Computed values

r2SCAN gives Li3TiSbO6 (C2) a unit cell volume (22 atoms) of 226.2 Å³. PET-OMat-S (machine-learned potential) predicts that RbAu3Si (R3m) has a unit cell volume (hexagonal axes, 15 atoms) of 361.5 Å³. r2SCAN gives Ti17CrAl6 (Amm2) a unit cell volume of 794.4 Å³ and a number of atoms in the cell of 48. PET-MAD-S 1.6 (machine-learned potential) gives BeZnS2 (Pmn21) a unit cell volume (8 atoms) of 134.9 Å³ and a volume per atom of 16.86 Å³.